| Compound | Space group | System | Theory | Remark | Result |
|---|---|---|---|---|---|
| InAl₂CNO | R3̄m | - | r²SCAN | - | formation energy -1.06 eV/atom |
| HfZr2TiN4 | Fmmm | - | r²SCAN+SOC | doubtful: it includes the strain energy of another functional's geometry | energy relative to the Pmmm order -9.805 meV/atom |
| La₂PdPt₄Si₃ | P4̄m2 | - | r²SCAN | - | unscreened plasma energy of free electrons 4.23 eV; least unscreened plasma energy over polarisations 2.61 eV; lowest plasmon 14.73 eV; sunlight absorbed by an opaque piece 44 %; daylight through a 10 nm film 30 %; width of hyperbolic range 0.00 eV |
| AgScS2 | P-3m1 | Sc vacancy, in the growth that favours it most | r²SCAN with HSE06 band edges | - | formation energy with Fermi level in mid gap 0.38 eV |
| CaV₃O₈ | C2/m | XPS Ca 2p signal, reference: calcium, in space group 225 | r²SCAN | - | binding energy from the valence band top 345.65 eV; binding energy shift -0.55 eV; initial state part of the shift -3.21 eV; screening part of the shift 2.66 eV |
| RuGa₂ | Fddd | at 9 GPa | HSE06 | - | calculated smallest direct gap 1.639 eV |
| rhombohedral double perovskite Ba₂BiTaO₆ | - | +2% biaxial strain in the (10-10) plane, other dimensions held | GGA-PBEsol | - | lowest optical phonon at the zone centre (negative if imaginary) -37.89 cm⁻¹; mean electronic relative permittivity 5.690; long-wavelength refractive index (mean over directions) 2.385 |
| In₃Ga₃S₂Te₄ | Cm | freestanding sheet, 3 layers | r²SCAN+D3(BJ) | - | hole mass (harmonic mean over directions) 1.649 m_e |
| PbSn | R-3m | - | GGA-PBEsol | without LO-TO splitting | highest zone-center phonon 161 cm-1 |
| ZnMn₂TeO₆ | R3 | - | r²SCAN+U+rVV10 | - | largest atomic moment 4.18 μB; magnetisation 0.00 T; lead of parallel spins over the best other order -16 meV per magnetic atom |
| MnNbVSe₄(100) slab | Cm | half a layer of Mn termination above Se, Se and Nb | r²SCAN | - | work function 3.69 eV |
| Ti₆PtIn(201) slab | Pm3̄ | - | r²SCAN | - | surface energy 1.99 J/m2 |